Simulation summary

* triclinic V2MoWO8 (P1): revPBE (remark: another spin order may be lower) total magnetic moment per formula unit 5.64 μB
* monoclinic P2S3 (P21/c): r²SCAN+rVV10 total magnetic moment per formula unit 0.00 μB
* monoclinic BS (P2/m): optB86b-vdW total magnetic moment per formula unit 0.00 μB
* rhombohedral ZrFe4Co (R3m): PBEsol (remark: another spin order may be lower) total magnetic moment per formula unit 9.70 μB
* tetragonal LiGe (I41/a): r2SCAN total magnetic moment per formula unit 0.00 μB
* monoclinic Ba4ZnCuO6 (C2/m): PBEsol+SOC (remark: another spin order may be lower) total magnetic moment per formula unit 1.00 μB
* orthorhombic VMnIrAu (Pmmm): LDA (remark: doubtful; another spin order may be lower) total magnetic moment per formula unit 1.62 μB
* NaLaTiO4 (P4/nmm): r2SCAN total magnetic moment per formula unit 0.00 μB
* trigonal Zn6ScHfN6 (P-3m1): r2SCAN total magnetic moment per formula unit 0.00 μB
* rhombohedral Fe2Co2Pd3 (R3m): r2SCAN (remark: another spin order may be lower) total magnetic moment per formula unit 10.75 μB
* Hf4CrFe3 (P4/mmm): r²SCAN-L (remark: another spin order may be lower) total magnetic moment per formula unit 1.48 μB
* Pt5Ni2 (I4/mmm): HSE06 (remark: doubtful: the run may have ended in a false, metastable or unconverged electronic or spin state; another spin order may be lower) total magnetic moment per formula unit 4.00 μB
* B6O (R-3m): r2SCAN total magnetic moment per formula unit 0.00 μB
* hexagonal Zr3Co11B4 (P6/mmm): r2SCAN total magnetic moment per formula unit 0.00 μB
* SmTh3Pt12 (P4/mmm): r2SCAN (remark: 4f moments left out) total magnetic moment per formula unit 0.00 μB
* rhombohedral Mg2GaB2 (R-3m): r2SCAN total magnetic moment per formula unit 0.00 μB
* SrCa2Br6 (P-31m): optB88-vdW total magnetic moment per formula unit 0.00 μB
* rhombohedral Ca3TcO6 (R-3): r2SCAN total magnetic moment per formula unit 1.0 μB
* tetragonal Cs2Ru8Ir4Al7Ge3Si2 (P4mm): r²SCAN+rVV10 total magnetic moment per formula unit 0.00 μB
* Rb3PbF7 (Cm): r²SCAN+rVV10 total magnetic moment per formula unit 0.00 μB
* monoclinic CuCoW2O8 (C2/c): r2SCAN total magnetic moment per formula unit 0.01 μB
* tetragonal Zn2GeSe4 (I-4): r2SCAN total magnetic moment per formula unit 0.00 μB
* rhombohedral MnAu6Zn8 (R-3): r2SCAN total magnetic moment per formula unit 0.00 μB
* FeCo2Cd (P4/mmm): PBEsol (remark: another spin order may be lower) total magnetic moment per formula unit 5.69 μB